First-principles data

With r²SCAN+rVV10 with independent particles and HSE06's gap, where absorption reaches 1 per μm, we obtain for triclinic In2LiK5NHS5 [P1] (gap: HSE06, wavelength: 589, thickness: 500) a threshold energy hν for an absorption coefficient of 1 per micron of 3.45 eV.
Calculations on tetragonal SnGa2MgAs4 [I-42m] (gap: HSE06, wavelength: 589, thickness: 500) with r²SCAN with independent particles and HSE06's gap, where absorption reaches 1 per μm yield a threshold energy hν for an absorption coefficient of 1 per micron of 1.30 eV.